Calculated properties

| crystal | space group | functional | n$_{r2SCAN}$ | birefringence calculated with r²SCAN |
|---|---|---|---|---|
| HgCd2S3 | Fdd2 | r²SCAN, on the structure from r²SCANh, of the electrons alone, at long wavelengths | 2.563 | 0.006 |